First-principles data

According to HSE06 hybrid DFT, the (110) surface plane of TaTcIrAl (space group F-43m) (film thickness 8.7 Å) has an electron work function of 4.7 eV.
According to r2SCAN meta-GGA, the (001) surface plane of TaW (space group C2/m) (half a layer of Ta termination above Ta and W) has an electron work function of 3.9 eV.